Simulation summary

Q: What does r2SCAN give for trigonal EuCuZnP$_{2}$ (space group P3m1, no. 156)?
A: The unit-cell volume (5 atoms) is 92.70 Å³.

Q: What does r2SCAN give for hexagonal Ti$_{3}$TaO$_{2}$ (space group P$\bar{6}$m2, no. 187)?
A: The volume of the unit cell (Z = 1) is 74.04 Å³ and the volume per atom is 12.34 Å³.